Computed values

VAg4Au4 (I4/mmm, No. 139), double counting: fixed, bands: r2scan, kelvin: 600 by r2SCAN+DMFT at 600 K with a fixed double counting => resistivity's change with a tenth of the assumed scattering rate 37 %, paramagnet's power factor at 600 K by DMFT 3.2 μW/(cm K²), paramagnet's electronic thermal conductivity at 600 K by DMFT 20.8 W/(m K)